- CaFeNiP2 (I-4m2): DFT-r2SCAN electrons per atom (filled shells, Fe 3d) 6.9, band centre from the Fermi level (filled shells, Fe 3d) -2.69 eV, electrons per atom (filled shells, Ni 3d) 8.9, band centre from the Fermi level (filled shells, Ni 3d) -2.54 eV, electrons per atom (filled shells, P 3p) 4.0, band centre from the Fermi level (filled shells, P 3p) -4.66 eV
- β-Al0.75In0.5Ga0.75O3/β-Ga2O3 interface, (001) orientation, at the in-plane lattice constant of β-Al0.75In0.5Ga0.75O3: a dielectric-dependent hybrid with spin–orbit coupling (remark: this method failed a lab check: barrier for holes) hole barrier from the first layer into the second 0.005 eV
- Zn3CoTe4O12 (#2): DFT-PBEsol calculated band gap 0.31 eV
- Y12Ni6Ag (#204): DFT-r2SCAN shear modulus 21.5 GPa, Young's modulus 57.2 GPa, Poisson ratio 0.33, density 5.55 g/cm³, hydrostatic bulk modulus 55.4 GPa, universal anisotropy index 0.02
- Sc5Au2 (#72): DFT-r2SCAN resistivity times mean free path along worst axis 107 ×10⁻¹⁶ Ω m², spin polarisation of current 50 %
- LaAgCdAs2 (#156): DFT-HSE06 mean electron effective mass 0.14 m_e
- CaGeP2 (I-42d): DFT-r2SCAN volume 23.1 Å³/atom
- SrCu3Si2(11-21) surface (#191): DFT-r2SCAN surface energy 0.74 J/m2
- YHf2Ga4 (I4/mmm): DFT-r2SCAN nearest neighbours (Ga–Ga) 2.63 Å, nearest neighbours (Hf–Ga) 2.87 Å, nearest neighbours (Y–Ga) 2.96 Å
- zinc hexafluorostannate (#148), +1.5% biaxial strain in the (0001) plane: HSE06+BSE binding energy of the lowest direct exciton 1.225 eV, refractive index at 589 nm with excitons 1.546
- Ca2PtAu3Ge4 (#115): DFT-r2SCAN volume 20.2 Å³/atom
- Rb2SnCl2F2 (#139): DFT-HSE06 calculated least direct gap 3.16 eV, calculated band gap with spin-orbit coupling 3.01 eV, calculated least direct gap with spin-orbit coupling 3.01 eV
- W2Si (I4/mcm): DFT-r2SCAN permittivity at 633 nm (ε1) 4.8, permittivity at 633 nm (ε2) 21
- ZnAlON (#26), O monovacancy, in equilibrium with the phases into which the crystal would decompose: r²SCAN with HSE06 band edges (remark: further charges may be stable) formation energy with Fermi level in mid gap 2.46 eV
- La3RhIr2Sn3 (#189): DFT-r2SCAN mean Bader basin volume (La) 21.0 Å³, mean Bader basin volume (Rh) 21.6 Å³, mean Bader basin volume (Ir) 27.0 Å³, mean Bader basin volume (Sn) 22.9 Å³
- amorphous Si0.87N0.13:H (23 at.% H, mass density 2.330 g cm⁻³): r²SCAN+rVV10 (remark: a learned potential made the glass) pressure 4.2 GPa
- BaFeIrO6 (#149): r²SCAN+U largest spin moment within a sphere 3.83 μB
- CaYB2O6 (#148), on the lattice of BaYB2O6: DFT-r2SCAN lowest optical phonon at the zone centre (negative if imaginary) 93.62 cm⁻¹
- VNiAs (#189): DFT-r2SCAN volume 13.2 Å³/atom
- AlTi3N4(1 0 0) surface (#221), top layer Ti2N2, then AlTiN2: DFT-r2SCAN work function 2.46 eV
- Li4FeH6 (#167): DFT-r2SCAN field gradient Vzz (Fe) 1.19 ×10²¹ V/m², field gradient's asymmetry (Fe) 0.00, field gradient Vzz (H) 0.85 ×10²¹ V/m², field gradient's asymmetry (H) 0.14, quadrupole coupling size (H) 0.059 MHz, highest NQR line (H) 0.046 MHz
- SrPd4Si4 (#87): DFT-r2SCAN shear modulus 41.0 GPa, Young's modulus 110 GPa, Poisson ratio 0.34, density 6.48 g/cm³, hydrostatic bulk modulus 117 GPa, universal anisotropy index 2.1
- KNa2BN2 (#139), holes: HSE06 with spin–orbit coupling highest power factor over relaxation time (300 K) 30 ×10¹⁰ W/(m K² s), highest power factor over relaxation time (600 K) 48 ×10¹⁰ W/(m K² s), highest power factor over relaxation time (900 K) 54 ×10¹⁰ W/(m K² s)
- Ba2Mn2P3H (#63): DFT-r2SCAN shear modulus 31 GPa, Young's modulus 76 GPa